According to Boltzmann equation in PET-MAD, on a structure that the potential relaxed and DFT didn't, WV$_{2}$Zn$_{3}$Ba$_{3}$O$_{14}$ in No. 150 (temperature: 300) has a coherence fraction κ$_{C}$/κ$_{L}$ at 300 K (MLIP, BTE) of 26.79 %, a 4ph share of the total scattering rate of heat-carrying phonons at 300 K (phonon BTE with an ML potential) of 11.2 %, a κ-weighted median phonon MFP (MLIP, BTE, 300 K) of 19.0 nm, an a-axis lattice thermal conductivity at 300 K (BTE, machine-learned potential) of 0.96 W m-1 K-1, a b-axis lattice thermal conductivity at 300 K (machine-learned interatomic potential, phonon BTE) of 0.96 W m-1 K-1 and a lattice thermal conductivity κ$_{L}$ in the c direction at 300 K from the phonon BTE with a machine learning interatomic potential of 1.75 W m-1 K-1.

According to Boltzmann equation in PET-MAD, on a structure that the potential relaxed and DFT didn't, Pd$_{4}$CuO$_{5}$ in No. 84 (temperature: 300) has a coherence fraction κ$_{C}$/κ$_{L}$ at 300 K (MLIP, BTE) of 1.00 %, a 4ph share of the total scattering rate of heat-carrying phonons at 300 K (phonon BTE with an ML potential) of 7.0 %, a κ-weighted median phonon MFP (MLIP, BTE, 300 K) of 113.3 nm, an a-axis lattice thermal conductivity at 300 K (BTE, machine-learned potential) of 34.36 W m-1 K-1, a b-axis lattice thermal conductivity at 300 K (machine-learned interatomic potential, phonon BTE) of 34.36 W m-1 K-1 and a lattice thermal conductivity κ$_{L}$ in the c direction at 300 K from the phonon BTE with a machine learning interatomic potential of 37.44 W m-1 K-1.

According to Boltzmann equation in PET-MAD, on a structure that the potential relaxed and DFT didn't, B1 YN (temperature: 300) has a coherence fraction κ$_{C}$/κ$_{L}$ at 300 K (MLIP, BTE) of 0.95 %, a 4ph share of the total scattering rate of heat-carrying phonons at 300 K (phonon BTE with an ML potential) of 7.8 %, a κ-weighted median phonon MFP (MLIP, BTE, 300 K) of 36.8 nm, an a-axis lattice thermal conductivity at 300 K (BTE, machine-learned potential) of 16.66 W m-1 K-1, a b-axis lattice thermal conductivity at 300 K (machine-learned interatomic potential, phonon BTE) of 16.66 W m-1 K-1 and a lattice thermal conductivity κ$_{L}$ in the c direction at 300 K from the phonon BTE with a machine learning interatomic potential of 16.66 W m-1 K-1.

At the Boltzmann equation in PET-MAD, on a structure that the potential relaxed and DFT didn't level, LaBiGeO6 in P312, #149 (temperature: 300) shows a coherence fraction κ$_{C}$/κ$_{L}$ at 300 K (MLIP, BTE) of 3.00 %, a 4ph share of the total scattering rate of heat-carrying phonons at 300 K (phonon BTE with an ML potential) of 7.0 %, a κ-weighted median phonon MFP (MLIP, BTE, 300 K) of 28.1 nm, an a-axis lattice thermal conductivity at 300 K (BTE, machine-learned potential) of 6.78 W m-1 K-1, a b-axis lattice thermal conductivity at 300 K (machine-learned interatomic potential, phonon BTE) of 6.78 W m-1 K-1 and a lattice thermal conductivity κ$_{L}$ in the c direction at 300 K from the phonon BTE with a machine learning interatomic potential of 5.72 W m-1 K-1.

At the Boltzmann equation in PET-MAD, on a structure that the potential relaxed and DFT didn't level, Mg$_{2}$SiO$_{4}$ in No. 62 (temperature: 300) shows a coherence fraction κ$_{C}$/κ$_{L}$ at 300 K (MLIP, BTE) of 5.00 %, a 4ph share of the total scattering rate of heat-carrying phonons at 300 K (phonon BTE with an ML potential) of 3.7 %, a κ-weighted median phonon MFP (MLIP, BTE, 300 K) of 26.4 nm, an a-axis lattice thermal conductivity at 300 K (BTE, machine-learned potential) of 5.32 W m-1 K-1, a b-axis lattice thermal conductivity at 300 K (machine-learned interatomic potential, phonon BTE) of 11.52 W m-1 K-1 and a lattice thermal conductivity κ$_{L}$ in the c direction at 300 K from the phonon BTE with a machine learning interatomic potential of 13.44 W m-1 K-1. When it is measured, the thermal conductivity is 4.8 W/(m K) (forsterite, 298 K, average of literature measurements, mostly 20-35 C) and the thermal conductivity is 5.15 W/(m K) (forsterite, 295 K).